Compound  Symmetry  Theory  Result
orthorhombic AgMg$_2$InSe$_4$  Pmn2$_1$  r2SCAN  volume of the conventional unit cell 435.4 Å³; number of formula units Z 2; volume per atom 27.21 Å³
wurtzite InAs  P63mc  PBEsol  volume of the conventional unit cell 112.9 Å³; number of atoms in the cell 4